Computed values

Bi4As2S3 (Pnma, No. 62)
functional: HSE06+D3
unit cell volume (36 atoms): 946.1 Å³

C6H12N4O8Ge (P-1, No. 2)
functional: HSE06+D3(BJ)
remark: doubtful: the cell isn't fully relaxed
unit cell volume (62 atoms): 642.8 Å³

ZrPtS4 (P2/c)
functional: PBE+D3(BJ)
unit cell volume: 241.2 Å³
number of formula units Z: 2

lead metavanadate (C222, No. 21)
functional: hybrid DFT (HSE06)
conventional cell volume: 821.7 Å³
number of formula units Z: 6
volume per atom: 15.22 Å³